DFT results

Co2Cu4AgAl [Pmm2]
functional: BEEF-vdW
magnetic moment per atom: 0.25 μ_B/atom

PdPt17S36 [P2/m]
functional: r²SCAN+rVV10
magnetic moment per atom: 0.00 μ_B/atom

NbRhSb [F-43m]
functional: r2SCAN
remark: doubtful
magnetic moment per atom: 0.33 μ_B/atom

Cr5NiTe8 [P2/m]
functional: r2SCAN
magnetic moment per atom: 1.17 μ_B/atom

lead(IV) sulfide (PbS2) [P-3m1]
functional: HSE06+D3
magnetic moment per atom: 0.00 μ_B/atom

Sr3Y2Si3 [P63/mcm]
functional: r2SCAN
magnetic moment per atom: 0.00 μ_B/atom

Fe3Ge [Pm-3m], -3% uniaxial strain along [111], other dimensions held
functional: r²SCAN+SOC
magnetic moment per atom: 1.92 μ_B/atom
experiment: unstrained Fe3Ge (cubic L1_2 (ε1), Pm-3m): saturation moment per atom 1.65 μB (0 K)

MnAuNbS4 [I222]
functional: HSE06+D3
magnetic moment per atom: 0.00 μ_B/atom